Computed values

DFT (r2SCAN) gives Hf2NbRh (space group P4/mmm) a mean atoms-in-molecules (AIM) charge on Hf of 1.10 e, a mean atoms-in-molecules (AIM) charge on Nb of -0.56 e and a mean atoms-in-molecules (AIM) charge on Rh of -1.64 e.

r2SCAN+U predicts that monoclinic SnMo5O8 (space group #14) has a mean atoms-in-molecules (AIM) charge on Sn of 1.50 e, a mean atoms-in-molecules (AIM) charge on Mo of 1.66 e and a mean atoms-in-molecules (AIM) charge on O of -1.23 e.

DFT (r2SCAN) gives monoclinic YRuO4 (space group #14) a mean atoms-in-molecules (AIM) charge on Y of 2.28 e, a mean atoms-in-molecules (AIM) charge on Ru of 2.16 e and a mean atoms-in-molecules (AIM) charge on O of -1.11 e.

DFT (r2SCAN) gives orthorhombic LiO2 (space group #61) a mean atoms-in-molecules (AIM) charge on Li of 0.91 e and a mean atoms-in-molecules (AIM) charge on O of -0.45 e.